Calculated properties

Ag2TeI4 (I4/m), +1.6% biaxial strain in the (100) plane, other dimensions held | DFT (PBEsol) | wavenumber of the lowest-lying optical phonon at the Brillouin zone centre (negative if imaginary): 33.10 cm⁻¹
Zn4PdLa2Si3 (P-4m2) | DFT (r2SCAN) | Zn–Si nearest-neighbor distance: 2.45 Å | Pd–Zn nearest-neighbor distance: 2.51 Å | La–Si nearest-neighbor distance: 3.22 Å
wurtzite GaN, Sc_Ga-F_i associate | hybrid DFT (HSE06) (remark: Sc_Ga–F_i(+1) can rearrange into a lower defect; Sc_Ga–F_i can rearrange into a lower defect; the host may rearrange around Sc_Ga–F_i(+1); F_i can rearrange into a lower defect) | binding energy of the complex ((Sc_Ga–F_i)^{•} formed from Sc_Ga^{×} + F_i^{•}, > 0 is attractive): 0.46 eV
Sn2IrLiO6 (R3), on the lattice of LiIrPb2O6 | HISS | calculated smallest direct gap: 2.513 eV
Sc2RuZn3 (R-3m) | DFT (r2SCAN) | EFG asymmetry parameter η at the Zn site: 0.13 | Zn quadrupolar coupling magnitude: 18.6 MHz | Zn NQR frequency ν_NQR (highest line): 5.57 MHz
Pb3NiTb5 (P6_3/mcm) | DFT (r2SCAN) | G: 35.3 GPa | tensile modulus: 89.3 GPa | Poisson ratio (ν): 0.27 | density: 10 g/cm3 | bulk modulus B: 61.8 GPa | elastic anisotropy (universal index): 0.15
alpha-V2O5 | r2SCAN+rVV10 | largest principal value of the r2SCAN BTE lattice thermal conductivity tensor at 300 K: 10.85 W m-1 K-1
Ga2Ag4La (Cmmm) | DFT (r2SCAN) | hyperbolic bandwidth: 0.00 eV | avg. Im ε_inter for λ from 800 to 2500 nm: 36
Ca2TiO4 (Pnma) | DFT (r2SCAN) | electron effective mass m_n* (density of states): 1.1 m₀ | effective DOS N_c (T = 300 K): 3e+19 cm⁻³ | spacing of the two lowest CBs: 0.20 eV | m_h*: 3.6 m₀ | density-of-states mass m_d* for holes: 6.1 m₀ | effective density of states at the valence band edge at 300 K: 3.8e+20 cm⁻³
ordered ZnTe0.5Se0.5 (I-42d), free holes | r2SCAN + spin-orbit coupling | peak relaxation-time-normalized power factor at 300 K: 6.2 ×10¹⁰ W/(m K² s) | peak relaxation-time-normalized power factor at 600 K: 19 ×10¹⁰ W/(m K² s) | peak relaxation-time-normalized power factor at 900 K: 37 ×10¹⁰ W/(m K² s)
VAlO4 (P-1) | DFT (r2SCAN) | bulk modulus B_0: 122 GPa
NiAs-type BaO (P6_3/mmc), Ni_Ba center, in the growth that favours it most | r2SCAN with HSE06 band edges | formation energy ΔE_f with the Fermi level at the center of the bandgap: 1.87 eV